Cr2(PO4)(P2O7) [C2/c] by r²SCAN+U -> phonon entropy Sph(50 K) 10 J/(mol K), phonon entropy Sph(100 K) 45 J/(mol K), phonon entropy Sph(200 K) 138 J/(mol K), phonon entropy Sph(298 K) 226 J/(mol K), phonon entropy Sph(600 K) 435 J/(mol K), phonon entropy Sph(1000 K) 621 J/(mol K)
melilite-type Be2Er2GeO7 by r²SCAN -> phonon entropy Sph(50 K) 13 J/(mol K), phonon entropy Sph(100 K) 48 J/(mol K), phonon entropy Sph(200 K) 127 J/(mol K), phonon entropy Sph(298 K) 198 J/(mol K), phonon entropy Sph(600 K) 364 J/(mol K), phonon entropy Sph(1000 K) 505 J/(mol K)
CaIr2O6 [Pnma] by r²SCAN -> phonon entropy Sph(50 K) 8.1 J/(mol K), phonon entropy Sph(100 K) 36.0 J/(mol K), phonon entropy Sph(200 K) 104.4 J/(mol K), phonon entropy Sph(298 K) 165.6 J/(mol K), phonon entropy Sph(600 K) 300.6 J/(mol K), phonon entropy Sph(1000 K) 409.5 J/(mol K)
ZnCoCr4O8 [F-43m] by r²SCAN+U -> phonon entropy Sph(50 K) 7 J/(mol K), phonon entropy Sph(100 K) 36 J/(mol K), phonon entropy Sph(200 K) 123 J/(mol K), phonon entropy Sph(298 K) 211 J/(mol K), phonon entropy Sph(600 K) 416 J/(mol K), phonon entropy Sph(1000 K) 584 J/(mol K)
ordered Cd0.25Zn0.75Te [P-43m] by r²SCAN+rVV10 -> phonon entropy Sph(50 K) 15.2 J/(mol K), phonon entropy Sph(100 K) 36.4 J/(mol K), phonon entropy Sph(200 K) 66.0 J/(mol K), phonon entropy Sph(298 K) 85.0 J/(mol K), phonon entropy Sph(600 K) 119.2 J/(mol K), phonon entropy Sph(1000 K) 144.6 J/(mol K)
CMn3Sn [Pm-3m] by r²SCAN -> phonon entropy Sph(50 K) 10.5 J/(mol K), phonon entropy Sph(100 K) 42.0 J/(mol K), phonon entropy Sph(200 K) 98.0 J/(mol K), phonon entropy Sph(298 K) 139.5 J/(mol K), phonon entropy Sph(600 K) 220.0 J/(mol K), phonon entropy Sph(1000 K) 282.0 J/(mol K)
LiO3 [Imm2] by r²SCAN -> phonon entropy Sph(100 K) 20.0 J/(mol K), phonon entropy Sph(200 K) 54.0 J/(mol K), phonon entropy Sph(298 K) 81.2 J/(mol K), phonon entropy Sph(600 K) 138.8 J/(mol K), phonon entropy Sph(1000 K) 186.4 J/(mol K)
CsO8S2Tl [P-3] by r²SCAN -> phonon entropy Sph(50 K) 52 J/(mol K), phonon entropy Sph(100 K) 118 J/(mol K), phonon entropy Sph(200 K) 215 J/(mol K), phonon entropy Sph(298 K) 289 J/(mol K), phonon entropy Sph(600 K) 452 J/(mol K), phonon entropy Sph(1000 K) 593 J/(mol K)
monoclinic ClKO3 [P2_1/m] by r²SCAN -> phonon entropy Sph(50 K) 20.5 J/(mol K), phonon entropy Sph(100 K) 55.5 J/(mol K), phonon entropy Sph(200 K) 104.5 J/(mol K), phonon entropy Sph(298 K) 139.0 J/(mol K), phonon entropy Sph(600 K) 211.5 J/(mol K), phonon entropy Sph(1000 K) 271.0 J/(mol K); vs measured: standard entropy 143.1 J/(mol K) (298 K)
O5Ru2 [C2/m] by r²SCAN -> phonon entropy Sph(50 K) 6.3 J/(mol K), phonon entropy Sph(100 K) 23.8 J/(mol K), phonon entropy Sph(200 K) 71.4 J/(mol K), phonon entropy Sph(298 K) 116.2 J/(mol K), phonon entropy Sph(600 K) 217.7 J/(mol K), phonon entropy Sph(1000 K) 301.7 J/(mol K)
Ba3Cu2Rb2S10Sb2 [C2/m] by r²SCAN+rVV10 -> phonon entropy Sph(50 K) 118 J/(mol K), phonon entropy Sph(100 K) 294 J/(mol K), phonon entropy Sph(200 K) 553 J/(mol K), phonon entropy Sph(298 K) 724 J/(mol K), phonon entropy Sph(600 K) 1045 J/(mol K), phonon entropy Sph(1000 K) 1284 J/(mol K)
F3Mo [R-3c] by r²SCAN+U -> phonon entropy Sph(50 K) 8.0 J/(mol K), phonon entropy Sph(100 K) 27.2 J/(mol K), phonon entropy Sph(200 K) 66.0 J/(mol K), phonon entropy Sph(298 K) 96.8 J/(mol K), phonon entropy Sph(600 K) 159.6 J/(mol K), phonon entropy Sph(1000 K) 208.8 J/(mol K)